Simulation summary

Crystal	Symmetry	Case	Method	Remark	Result
SrMgIrGe2	I-4m2	neutral germanium self-interstitial (Ge_i), 25-atom host supercell	MS1	-	DOS within ~0.4 eV of EF 0.437 states/eV per atom
Cu5Co6Ga	Cmmm	-	DFT-HSE06	doubtful: it relaxed to a cell whose proportions differ from the given one's by over 8%	DOS within ~0.4 eV of EF 0.266 states/eV per atom; spin polarization near the Fermi level -18.02 %; maximum local spin moment 2.200 μ_B
Co2ZrSi2	I4/mmm	-	DFT-PBEsol	-	DOS within ~0.4 eV of EF 0.573 states/eV per atom
Ti4Ni4Ge3Si	Pm	zinc at the nickel position (Zn_Ni) (site 1 of 4), 1 out of 8	r2SCAN+rVV10	-	DOS within ~0.4 eV of EF 0.543 states/eV per atom